Computed values

PdAu6In2 (C2/m)
functional: r²SCAN
elastic constant (C44): 44.5 GPa
elastic constant (C55): 20.9 GPa
elastic constant (C66): 29.1 GPa
elastic constant (C15): -2.5 GPa
elastic constant (C25): 5.6 GPa
elastic constant (C35): -8.0 GPa

orthorhombic Ti5WMn6 (Cmmm)
functional: r²SCAN
elastic constant (C44): 44.7 GPa
elastic constant (C55): 42.6 GPa
elastic constant (C66): 99.7 GPa